Computed values

Au2Mg2Ba in I4/mmm, tetragonal was studied in PET-MAD-S 1.6 (machine-learned potential), where its lowest optical phonon at the zone centre (negative if imaginary) equals 69.81 cm⁻¹.
Within r2SCAN meta-GGA, Sn3Cd3S4Se2 in P3m1, trigonal (in the Pb3Sn3S4Se2 lattice) (remark: doubtful: the cells may differ in a second way, such as a distortion that only some of them made, so their differences needn't come from the stated change) is found to have a lowest optical phonon at the zone centre (negative if imaginary) of -33.72 cm⁻¹.